ZnBe3S3Se (P3m1, trigonal) | BLYP+U | lowest zone-center optical phonon frequency (negative if imaginary) 78.79 cm^-1
Be2CdS2Se (C222, orthorhombic) | DFT-PBEsol | lowest zone-center optical phonon frequency (negative if imaginary) 38.66 cm^-1 | average ε_∞ 8.126 | long-wavelength refractive index n_∞ averaged over polarisation directions 2.851
ZnZr6P2 (P-62m, hexagonal) | PET-OMat-S (machine-learned potential) | lowest zone-center optical phonon frequency (negative if imaginary) 89.45 cm^-1
PbAg2O2 (C2/c, monoclinic), (010) biaxial strain, ε = +2.4% | DFT-r2SCAN | lowest zone-center optical phonon frequency (negative if imaginary) 41.66 cm^-1 | average ε_∞ 6.851 | long-wavelength refractive index n_∞ averaged over polarisation directions 2.618
Co2GdGe2 (I4/mmm, tetragonal) | PET-OMat-S (machine-learned potential) (remark: not the ground state) | lowest zone-center optical phonon frequency (negative if imaginary) 113.1 cm^-1
NbAlO4 (P21/c, monoclinic), at the lattice parameters of ScNbO4 | DFT-r2SCAN | lowest zone-center optical phonon frequency (negative if imaginary) -205.3 cm^-1 | average ε_∞ 5.034 | long-wavelength refractive index n_∞ averaged over polarisation directions 2.244
Zn3Be2S4Se (I-4m2, tetragonal) | DFT-r2SCAN | lowest zone-center optical phonon frequency (negative if imaginary) 73.97 cm^-1 | κ_l,avg (300 K) 22.68 W/m·K | basal-plane (⊥ c) lattice thermal conductivity at T = 300 K 26.35 W/m·K | orientation-averaged phonon thermal conductivity at 300 K for isotopically pure material 24.52 W/m·K
Ruddlesden-Popper SnBa2O4 (I4/mmm, tetragonal), strained +3% in shear between [001] and [100] | DFT-HSE06 | lowest zone-center optical phonon frequency (negative if imaginary) 87.15 cm^-1
CaSr3K2Rb2P4 (Fmm2, orthorhombic) | DFT-r2SCAN | lowest zone-center optical phonon frequency (negative if imaginary) 30.21 cm^-1 | average ε_∞ 5.037 | long-wavelength refractive index n_∞ averaged over polarisation directions 2.244
ScSi2NbO8 (I-4) | PET-OMat-S+D3(BJ) (machine-learned potential) | lowest zone-center optical phonon frequency (negative if imaginary) 213.2 cm^-1 | κ_l,avg (300 K) 11.37 W/m·K | basal-plane (⊥ c) lattice thermal conductivity at T = 300 K 13.45 W/m·K | phonon thermal conductivity along the c-axis at 300 K 7.199 W/m·K | orientation-averaged phonon thermal conductivity at 300 K for isotopically pure material 11.39 W/m·K
Y2AsTe (R3m) | DFT-PBEsol | lowest zone-center optical phonon frequency (negative if imaginary) 111.8 cm^-1 | basal-plane ρ_e-ph at 300 K 25.45 uOhm cm | e-ph resistivity at 300 K (I ∥ c) 167.6 uOhm cm | EPC constant λ 0.247 | electron mean free path λ (300 K) 6.593 nm
AgLiHgSiS4 (I-4) | DFT-r2SCAN | lowest zone-center optical phonon frequency (negative if imaginary) 34.40 cm^-1
Zn2GeTe4 (I-42m) | MACE-MPA-0+D3(BJ) (machine-learned potential) | lowest zone-center optical phonon frequency (negative if imaginary) 52.32 cm^-1
MgBa2 (I4/mmm, tetragonal) | DFT (LDA) (remark: doubtful: it relaxed to a cell whose proportions differ from the given one's by over 8%) | lowest zone-center optical phonon frequency (negative if imaginary) 72.42 cm^-1
Ga3N2As (P3m1) | MACE-MPA-0 (machine-learned potential) | lowest zone-center optical phonon frequency (negative if imaginary) 29.69 cm^-1
K2CsPO4 (I-42m, tetragonal), pressure: 5 GPa | DFT-r2SCAN | lowest zone-center optical phonon frequency (negative if imaginary) 39.41 cm^-1 | average ε_∞ 2.570 | long-wavelength refractive index n_∞ averaged over polarisation directions 1.603 | n_e − n_o 0.007